Simulation summary

## TiNbC2 (space group P4/mmm)
PBEsol results
cell volume (4 atoms): 41.98 Å³

## MgSiF6 (space group Fm-3m, No. 225)
PBEsol results
cell volume: 397.0 Å³
number of formula units Z: 4